Simulation summary

* Ca3In2P4 (Pnnm): DFT (r2SCAN) magnetic moment 0.00 μB/formula unit
* Cd4Mg13Te18Tl2 (Pmm2): DFT (r2SCAN) total magnetic moment per formula unit 0.00 μB
* double perovskite CoLu2MnO6: PBE+U total spin moment per formula unit 6.0 μB
* BaF4Fe (Cmc2_1): r2SCAN+rVV10 (remark: in its own antiferromagnetic order) net magnetic moment per formula unit 0.00 μB
* CoPd (P-3m1): DFT (PBEsol) net moment per formula unit 2.12 μB
* BeMn2O3 (Imm2): r2SCAN+rVV10 (remark: not the ground state) magnetic moment 10.00 μB/formula unit
* Ba2MoO5 (Pnma): DFT (r2SCAN) net moment per formula unit 0.00 μB
* Li5Mn3P4 (I-42m): DFT (r2SCAN) (remark: the magnetic order is undecided) total magnetic moment 4.00 μB/formula unit
* Ge2O6Sn (P4_2/mnm): DFT (r2SCAN) total spin moment per formula unit 0.00 μB
* BiCTi2 (R-3m): DFT (r2SCAN) (remark: the magnetic order is undecided) net moment per formula unit 0.29 μB
* Cu3F7Zn (R3m): r2SCAN+U net moment 2.00 μB per formula unit
* SmOF (Pnma): r2SCAN+SOC (remark: another spin order may be lower) net moment 4.98 μB/formula unit
* F4Li2Mg (R-3m): r2SCAN+rVV10 net moment 0.00 μB/formula unit
* GaLi2O8RhTi2 (P4_32_12): DFT (r2SCAN) magnetic moment 0.00 μB/formula unit
* Rb2Pb2Se3 (C2/c): r2SCAN+rVV10 total spin moment per formula unit 0.00 μB
* MnSnSr (P4/nmm): rev-vdW-DF2+SOC (remark: not the ground state) total spin moment per formula unit 3.79 μB
* Ti5GeSb3 (P63/mcm): DFT (PBEsol) total spin moment 0.00 μB/formula unit
* copper nitrate (Cu(NO3)2) (C2/c): r2SCAN+rVV10 magnetic moment 0.00 μB/formula unit
* Al9Ba2Gd3 (R3m): PBE+U (remark: another spin order may be lower) magnetic moment 22.29 μB per formula unit
* MgPt2Sn2Zn (P-4m2): r2SCAN+rVV10 magnetic moment per formula unit 0.00 μB
* As4CaGd2Th (I4/mmm): DFT (r2SCAN) magnetic moment per formula unit 0.00 μB
* AsNaS2 (P2_1/c): r2SCANh total magnetic moment per formula unit 0.00 μB
* Sc2Ge2O7 (Fd-3m): DFT (r2SCAN) total spin moment per formula unit 0.00 μB
* Cs4NNaPbS3 (C2/m): DFT (r2SCAN) total spin moment per formula unit 0.00 μB